* Mo3NbS8 in P-6m2: PBE+D3(BJ) unit-cell volume (Z = 1) 210.8 Å³, volume per atom 17.56 Å³